Simulation summary

Sr2TiPd3Sb4 in P-4m2 / DFT-r2SCAN / formation energy relative to the convex hull: 27 meV per atom / atomization energy per atom: 3.90 eV atom⁻¹ / electronic density of states at the Fermi level N(EF): 0.29 per eV per atom / band value of the electronic specific heat coefficient: 6.8 mJ/(mol K²) / crystal density: 7.17 g/cc / E_form (SOC): -0.821 eV atom⁻¹
La3Cu4Ge4 in Immm / DFT-r2SCAN / formation energy relative to the convex hull: 0.0 meV per atom / atomization energy per atom: 4.58 eV atom⁻¹ / electronic density of states at the Fermi level N(EF): 0.38 per eV per atom / band value of the electronic specific heat coefficient: 9.8 mJ/(mol K²) / crystal density: 7.18 g/cc
VCu2Zn3 in P4/mmm / DFT-r2SCAN / formation energy relative to the convex hull: 0.0 meV per atom / atomization energy per atom: 2.93 eV atom⁻¹ / electronic density of states at the Fermi level N(EF): 0.23 per eV per atom / band value of the electronic specific heat coefficient: 3.30 mJ/(mol K²) / crystal density: 8.01 g/cc
Ti2Co2CuAl5 in P4/mbm / DFT-r2SCAN / formation energy relative to the convex hull: 118 meV per atom / atomization energy per atom: 4.44 eV atom⁻¹ / electronic density of states at the Fermi level N(EF): 0.35 per eV per atom / band value of the electronic specific heat coefficient: 8.3 mJ/(mol K²) / crystal density: 4.86 g/cc
Zr6Co2Al in Immm / DFT-r2SCAN / formation energy relative to the convex hull: 95 meV per atom / atomization energy per atom: 5.43 eV atom⁻¹ / electronic density of states at the Fermi level N(EF): 0.87 per eV per atom / band value of the electronic specific heat coefficient: 18.36 mJ/(mol K²) / crystal density: 6.49 g/cc
Hf5Al3 in P6_3/mcm / DFT-r2SCAN / formation energy relative to the convex hull: 49 meV per atom / atomization energy per atom: 5.66 eV atom⁻¹ / electronic density of states at the Fermi level N(EF): 0.80 per eV per atom / band value of the electronic specific heat coefficient: 15.04 mJ/(mol K²) / crystal density: 10.04 g/cc / E_form (SOC): -0.344 eV atom⁻¹
Ti4MoIr5 in P4/mmm / DFT-r2SCAN / formation energy relative to the convex hull: 93 meV per atom / atomization energy per atom: 6.78 eV atom⁻¹ / electronic density of states at the Fermi level N(EF): 0.82 per eV per atom / band value of the electronic specific heat coefficient: 19.3 mJ/(mol K²) / crystal density: 13.97 g/cc / E_form (SOC): -0.772 eV atom⁻¹
Sr2ZnGeN in P21/m / DFT-r2SCAN / formation energy relative to the convex hull: 53 meV per atom / atomization energy per atom: 3.39 eV atom⁻¹ / electronic density of states at the Fermi level N(EF): 0.39 per eV per atom / band value of the electronic specific heat coefficient: 4.55 mJ/(mol K²) / crystal density: 4.67 g/cc
BaPd5P3 in Cmcm / DFT-r2SCAN / formation energy relative to the convex hull: 3 meV per atom / atomization energy per atom: 4.37 eV atom⁻¹ / electronic density of states at the Fermi level N(EF): 0.40 per eV per atom / band value of the electronic specific heat coefficient: 8.55 mJ/(mol K²) / crystal density: 8.04 g/cc
Zr4Ir in I4/m / DFT-r2SCAN / formation energy relative to the convex hull: 59 meV per atom / atomization energy per atom: 6.38 eV atom⁻¹ / electronic density of states at the Fermi level N(EF): 1.03 per eV per atom / band value of the electronic specific heat coefficient: 12.15 mJ/(mol K²) / crystal density: 8.88 g/cc / E_form (SOC): -0.396 eV atom⁻¹
BaCa2Ge2 in P2_1/m / DFT-r2SCAN / formation energy relative to the convex hull: 71 meV per atom / atomization energy per atom: 3.46 eV atom⁻¹ / electronic density of states at the Fermi level N(EF): 0.26 per eV per atom / band value of the electronic specific heat coefficient: 3.05 mJ/(mol K²) / crystal density: 3.91 g/cc
AuSn4Sb5 in I4/mmm / r2SCAN+rVV10 / formation energy relative to the convex hull: 66 meV per atom / atomization energy per atom: 3.14 eV atom⁻¹ / electronic density of states at the Fermi level N(EF): 0.52 per eV per atom / band value of the electronic specific heat coefficient: 12.2 mJ/(mol K²) / crystal density: 7.81 g/cc / E_form (SOC): 0.022 eV atom⁻¹
HfVGa in P4/nmm / DFT-r2SCAN / formation energy relative to the convex hull: 15 meV per atom / atomization energy per atom: 5.05 eV atom⁻¹ / electronic density of states at the Fermi level N(EF): 0.77 per eV per atom / band value of the electronic specific heat coefficient: 5.40 mJ/(mol K²) / crystal density: 9.82 g/cc / E_form (SOC): -0.426 eV atom⁻¹
Ta3Nb4Rh in P4/mmm / DFT-r2SCAN / formation energy relative to the convex hull: 68 meV per atom / atomization energy per atom: 7.01 eV atom⁻¹ / electronic density of states at the Fermi level N(EF): 0.97 per eV per atom / band value of the electronic specific heat coefficient: 18.40 mJ/(mol K²) / crystal density: 12.09 g/cc / E_form (SOC): -0.133 eV atom⁻¹
Sc6Fe2Rh in Immm / DFT-r2SCAN / formation energy relative to the convex hull: 85 meV per atom / atomization energy per atom: 4.55 eV atom⁻¹ / electronic density of states at the Fermi level N(EF): 0.85 per eV per atom / band value of the electronic specific heat coefficient: 18.09 mJ/(mol K²) / crystal density: 4.60 g/cc
Y6Te2S in C2/m / r2SCAN+rVV10 / formation energy relative to the convex hull: 15 meV per atom / atomization energy per atom: 5.02 eV atom⁻¹ / electronic density of states at the Fermi level N(EF): 0.75 per eV per atom / band value of the electronic specific heat coefficient: 15.93 mJ/(mol K²) / crystal density: 5.57 g/cc / E_form (SOC): -1.221 eV atom⁻¹
Ni4Pt3 in Immm / DFT-r2SCAN / formation energy relative to the convex hull: 6 meV per atom / atomization energy per atom: 5.21 eV atom⁻¹ / electronic density of states at the Fermi level N(EF): 1.02 per eV per atom / band value of the electronic specific heat coefficient: 16.87 mJ/(mol K²) / crystal density: 15.22 g/cc / E_form (SOC): -0.107 eV atom⁻¹
CaLa4Y3Te8 in R-3m / r2SCAN+rVV10 / formation energy relative to the convex hull: 20 meV per atom / atomization energy per atom: 5.00 eV atom⁻¹ / electronic density of states at the Fermi level N(EF): 0.57 per eV per atom / band value of the electronic specific heat coefficient: 21.6 mJ/(mol K²) / crystal density: 6.20 g/cc / E_form (SOC): -1.726 eV atom⁻¹
CaFeIrGe2 in I-4m2 / DFT-r2SCAN / formation energy relative to the convex hull: 36 meV per atom / atomization energy per atom: 4.84 eV atom⁻¹ / electronic density of states at the Fermi level N(EF): 0.36 per eV per atom / band value of the electronic specific heat coefficient: 4.30 mJ/(mol K²) / crystal density: 8.23 g/cc / E_form (SOC): -0.503 eV atom⁻¹
La3Au2Ge2 in C2/m / DFT-r2SCAN / formation energy relative to the convex hull: 56 meV per atom / atomization energy per atom: 4.67 eV atom⁻¹ / electronic density of states at the Fermi level N(EF): 0.86 per eV per atom / band value of the electronic specific heat coefficient: 14.14 mJ/(mol K²) / crystal density: 8.58 g/cc / E_form (SOC): -0.918 eV atom⁻¹
Co6NiRh in P-6m2 / DFT-r2SCAN / formation energy relative to the convex hull: 31 meV per atom / atomization energy per atom: 4.79 eV atom⁻¹ / electronic density of states at the Fermi level N(EF): 0.83 per eV per atom / band value of the electronic specific heat coefficient: 15.68 mJ/(mol K²) / crystal density: 9.59 g/cc
BaMo6Se8 in R-3 / DFT-r2SCAN / formation energy relative to the convex hull: 8 meV per atom / atomization energy per atom: 4.60 eV atom⁻¹ / electronic density of states at the Fermi level N(EF): 0.54 per eV per atom / band value of the electronic specific heat coefficient: 19.2 mJ/(mol K²) / crystal density: 6.61 g/cc
Li2Ba3TaO6 in P-3m1 / DFT-r2SCAN / formation energy relative to the convex hull: 22 meV per atom / atomization energy per atom: 5.61 eV atom⁻¹ / electronic density of states at the Fermi level N(EF): 0.13 per eV per atom / band value of the electronic specific heat coefficient: 3.6 mJ/(mol K²) / crystal density: 5.67 g/cc / E_form (SOC): -2.752 eV atom⁻¹
Pd2In2Sn in Pmmn / DFT-r2SCAN / formation energy relative to the convex hull: 50 meV per atom / atomization energy per atom: 3.71 eV atom⁻¹ / electronic density of states at the Fermi level N(EF): 0.28 per eV per atom / band value of the electronic specific heat coefficient: 3.30 mJ/(mol K²) / crystal density: 9.16 g/cc / E_form (SOC): -0.456 eV atom⁻¹
Zr4RuZn3 in P4/mmm / DFT-r2SCAN / formation energy relative to the convex hull: 16 meV per atom / atomization energy per atom: 4.59 eV atom⁻¹ / electronic density of states at the Fermi level N(EF): 0.31 per eV per atom / band value of the electronic specific heat coefficient: 5.84 mJ/(mol K²) / crystal density: 7.60 g/cc
ScNi5Ga7 in Imm2 / DFT-r2SCAN / formation energy relative to the convex hull: 54 meV per atom / atomization energy per atom: 4.07 eV atom⁻¹ / electronic density of states at the Fermi level N(EF): 0.39 per eV per atom / band value of the electronic specific heat coefficient: 12.0 mJ/(mol K²) / crystal density: 7.86 g/cc
KRh2P2 in I4/mmm / DFT-r2SCAN / formation energy relative to the convex hull: 0.0 meV per atom / atomization energy per atom: 4.55 eV atom⁻¹ / electronic density of states at the Fermi level N(EF): 0.27 per eV per atom / band value of the electronic specific heat coefficient: 3.20 mJ/(mol K²) / crystal density: 5.09 g/cc
ScFe2B2 in I4/mmm / DFT-r2SCAN / formation energy relative to the convex hull: 61 meV per atom / atomization energy per atom: 5.63 eV atom⁻¹ / electronic density of states at the Fermi level N(EF): 0.36 per eV per atom / band value of the electronic specific heat coefficient: 4.20 mJ/(mol K²) / crystal density: 5.69 g/cc
NbRuRh2H in P4/mmm / DFT-r2SCAN / formation energy relative to the convex hull: 0.0 meV per atom / atomization energy per atom: 5.57 eV atom⁻¹ / electronic density of states at the Fermi level N(EF): 0.36 per eV per atom / band value of the electronic specific heat coefficient: 4.20 mJ/(mol K²) / crystal density: 11.11 g/cc
CaAl in Cmcm / DFT-r2SCAN / formation energy relative to the convex hull: 25 meV per atom / atomization energy per atom: 3.10 eV atom⁻¹ / electronic density of states at the Fermi level N(EF): 0.61 per eV per atom / band value of the electronic specific heat coefficient: 2.86 mJ/(mol K²) / crystal density: 2.16 g/cc
Y2TiCo16 in R3m / DFT-r2SCAN / formation energy relative to the convex hull: 0.0 meV per atom / atomization energy per atom: 4.77 eV atom⁻¹ / electronic density of states at the Fermi level N(EF): 0.84 per eV per atom / band value of the electronic specific heat coefficient: 37.8 mJ/(mol K²) / crystal density: 7.96 g/cc
HfAgAuIn in F-43m / DFT-r2SCAN / formation energy relative to the convex hull: 130 meV per atom / atomization energy per atom: 4.02 eV atom⁻¹ / electronic density of states at the Fermi level N(EF): 0.31 per eV per atom / band value of the electronic specific heat coefficient: 2.96 mJ/(mol K²) / crystal density: 13.06 g/cc / E_form (SOC): -0.270 eV atom⁻¹